Calculated properties

## hexagonal Gd2O2S [P-3m1]
SevenNet-0 (machine-learned potential) results
unit cell volume (Z = 1): 86.99 Å³

## PbZn4Se5 [I4/mmm]
MACE-MPA-0 (machine-learned potential) results
unit cell volume (Z = 2): 436.0 Å³

## rhombohedral Sb2Te3 [R-3m]
r²SCAN+D4 results
unit cell volume (hexagonal axes): 495.6 Å³
number of atoms in the cell: 15
volume per atom: 33.04 Å³

## AgAlCu2 [P4mm]
DFT (PBEsol) results
unit cell volume: 53.85 Å³
number of atoms in the cell: 4

## Cu2In2S5Zn [Cm]
MACE-MPA-0+D3(BJ) (machine-learned potential) results
unit cell volume (20 atoms): 415.7 Å³

## Bi2Li3Zn2 [C2/m]
PET-MAD-S 1.6 (machine-learned potential) results
unit cell volume (14 atoms): 284.0 Å³
volume per atom: 20.28 Å³

## ZnV2O6 [C2]
r²SCAN+U results
unit cell volume (18 atoms): 396.2 Å³

## wurtzite TeZn
optB88-vdW results
unit cell volume (Z = 2): 120.6 Å³
volume per atom: 30.16 Å³

## Fe2NiPt [P4/mmm]
SCAN+rVV10 results
unit cell volume: 48.85 Å³
number of formula units Z: 1
volume per atom: 12.21 Å³

## GeS2Se2Sn [P3m1]
optB88-vdW results
unit cell volume: 142.7 Å³
number of atoms in the cell: 6

## Ru2SbV [Fm-3m]
DFT (r2SCAN) results
unit cell volume: 241.0 Å³
number of atoms in the cell: 16

## Be2MoN3 [P63/mmc]
DFT (r2SCAN) results
unit cell volume: 103.0 Å³
number of formula units Z: 2

## hcp Ag
DFT (r2SCAN) results
unit cell volume (2 atoms): 34.69 Å³

## Al5NiTiW [P2]
PET-OMat-S (machine-learned potential) results
unit cell volume: 118.1 Å³
number of atoms in the cell: 8

## Ba3InO [Pm-3m]
MACE-MPA-0 (machine-learned potential) results
unit cell volume: 169.6 Å³
number of formula units Z: 1

## AuNi3Sn3 [Cm]
DFT (r2SCAN) results
unit cell volume (Z = 2): 241.4 Å³